DFT results

compound; symmetry; system; method; remark; result; experimental value
monoclinic SrBiCuTe3; P2_1/m, monoclinic; -; r2SCAN+rVV10; -; mean electron mass 0.29 electron masses; -
rhombohedral SrBi2SnO6; R3, rhombohedral; -1.6% biaxial strain in the (10-10) plane; PET-OMAD-S (machine-learned potential); -; "energy relative to the unstrained cell 1.469 meV/atom; mean in-plane stress, positive in tension -0.910 GPa"; -
cubic CoNi3Si8; Pm-3m, cubic; -2.25% uniaxial strain along [110]; DFT (LDA); -; volume 12.5 Å³ per atom; -
Sr2IrZn; R3m; -; DFT-r2SCAN; -; density of states within about 0.4 eV of the Fermi level 0.561 states/eV per atom; -
tetragonal Pd2NbGa; P4/mmm, tetragonal; -; DFT-r2SCAN; -; "plasma frequency 5.90 eV; rms Fermi velocity 5.89 ×10⁵ m/s; resistivity times mean free path 9.00 ×10⁻¹⁶ Ω m²; lowest plasma frequency 5.41 eV; highest plasma frequency 6.13 eV; resistivity times mean free path along best axis 8.06 ×10⁻¹⁶ Ω m²"; -
orthorhombic Y3Pt (001) surface; Pnma, orthorhombic; top layer Pt, then Y; DFT-r2SCAN; -; surface energy 1.20 J/m²; -
tetragonal ordered Rb0.5K0.5MgP; P4mm, tetragonal; -; r2SCAN+rVV10; -; "hole mass (in the ab plane) 0.65 m_e; hole mass (along c) 6.6 m_e"; -
I41/amd Sn(110) on P6/mmm HfB2(0001), fit 3; -; -; r2SCAN+rVV10; -; "work of separation 3.11 J/m²; shortest distance across 2.90 Å; contact potential -0.329 eV"; -
rhombohedral Li3Tl3PtO8; R-3m, rhombohedral; -; DFT-r2SCAN; -; r2SCAN gap without the coupling 1.22 eV; -
orthorhombic mercury dibromide; Cmc2_1, orthorhombic; at 4.5 GPa; GW (G0W0 from PBE); -; calculated band gap 2.43 eV; HgBr2 (Cmc21) at ambient pressure: band gap 3.5 eV (end member of Hg(BrxI1-x)2)
orthorhombic germanium disulphide; Fdd2, orthorhombic; -; r2SCAN+rVV10; -; "electron density of states mass 3.7 m_e; effective density of conduction states at 300 K 1.8e+20 per cm³; distance to the next conduction band 0.06 eV; hole mass 7.8 m_e; hole density of states mass 9.4 m_e; effective density of valence states at 300 K 7.2e+20 per cm³"; -
trigonal Sc3Mg2In (10-12) surface; P-3m1, trigonal; top layer Sc3Mg2In, then Sc3Mg2In; DFT-r2SCAN; -; surface energy 1.13 J/m²; -
monoclinic Cr2VTe4; C2/m, monoclinic; -; DFT-r2SCAN; -; net moment 1.29 μB per atom; -
hexagonal YMn3B2; P6/mmm, hexagonal; -; DFT-r2SCAN; -; "interband ε2 (3 eV) 11; interband ε2 (5 eV) 8.7"; -
hexagonal Li2Fe3SbO8; P6_3mc, hexagonal; -; r2SCAN+U; -; "field gradient Vzz (Fe) -6.75 ×10²¹ V/m²; field gradient's asymmetry (Fe) 0.25; field gradient Vzz (Sb) -1.57 ×10²¹ V/m²; field gradient's asymmetry (Sb) 0.38; quadrupole coupling size (Sb) 20.6 MHz; highest NQR line (Sb) 6.01 MHz"; -
AgHg2GaS4; I-42m; +2% biaxial strain in the (001) plane; DFT (LDA); without LO-TO splitting; top optical phonon 339 cm⁻¹; -
Sr4Fe3MoO12; Im-3m; -; r2SCAN+U; -; "nearest neighbours (Mo–O) 1.89 Å; nearest neighbours (Fe–O) 1.96 Å; nearest neighbours (Sr–O) 2.77 Å"; -
monoclinic RuInI6; C2, monoclinic; -; r2SCAN+D3(BJ); -; largest spin moment on one atom 0.742 μB; -
TiAl deposited on CdSe (10-10); -; -; DFT-r2SCAN; -; interface energy 0.18 J/m²; -
cubic ScTiCuZn; F-43m, cubic; -; DFT-r2SCAN; -; energy of formation -0.20 eV per atom; -
Al (111)–AlF3 (11−20) interface; -; -; r2SCAN+rVV10; -; spacing 2.71 Å; -
tetragonal BaAu6Si2; P4/mmm, tetragonal; -; DFT-r2SCAN; -; "colour CIELAB (L*) 81; colour CIELAB (a*) -2; colour CIELAB (b*) -3; colour CIELAB (C*) 3"; -
cubic Ag3NbS4; P-43m, cubic; Ni replacing Nb (NiNb), in the growth that favours it most; r2SCAN+rVV10 with HSE06 band edges; further charges may be stable; formation energy with Fermi level in mid gap 2.37 eV; -
CuAlS0.214Se1.786; I-42d; random alloy; DFT-HSE06; -; calculated band gap 2.36 eV; -